* CaMg2Sb2 [P-3m1], -1.5% biaxial strain parallel to (0001), zero out-of-plane strain: DFT-LDA computed E_g^dir 1.605 eV